Calculated properties

compound, space group, system, functional, remark, result
PtTiTaSe₆, Cm, -, HSE06 hybrid DFT, -, "near-Fermi-level density of states (DOS, window half-width ≈ 0.2 eV) 0.281 states/eV per atom"
In₃Pd₂Sr₂, C2/m, -, r2SCAN meta-GGA, -, interband imaginary permittivity ε″ at 3 eV 8.4; interband imaginary permittivity ε″ at 5 eV 4.4
ZrSiSe (001) (P4/nmm) on a Bi₂S₃ (100) (Pnma) substrate, -, -, r2SCAN+rVV10 with HSE06 band edges, this method failed a lab check: a barrier's change between two metals on one substrate, hole Schottky barrier 1.38 eV
Ba6SrZr(BO3)6, R-3, "Tb on Sr's site, in the growth that favours it most", r2SCAN with HSE06 band edges, further charges may be stable, formation energy at the VBM for charge state +1 -4.01 eV; formation energy at the VBM for charge state 0 0.49 eV